Calculations on Hf₃InN (Pm3̄m, No. 221) (keeping the Ti₃InN lattice) with r²SCAN yield a min. optical phonon freq. at Γ (imag. as negative) of 80.04 cm-1.
Calculations on GaMg₄Sn₂ (I4/mmm, No. 139) with r²SCAN yield a DOS at the Fermi level of 0.25 per eV per atom.